DFT results

r2SCAN+D4 predicts that BiSeCl (C2/m) has a ΔEf of -0.78 eV per atom.

GGA-PBEsol predicts that TlThTe (P4/nmm) has a ρ of 10.85 g/cm^3 and a density of states at the Fermi energy of 0.52 per eV per atom.

r²SCAN predicts that Na2PtTe2 (Immm) has a high-frequency dielectric constant ε∞ of 7.87.

r²SCAN predicts that ZnZrTa2O8 (P2) has a volume per atom of 11.7 Å^3/atom.